Computed values

| crystal | symmetry | method | formation energy [eV/atom] |
|---|---|---|---|
| Hf2TiC2 | R-3m | PET-OMAD-S (machine-learned potential) | -0.8 |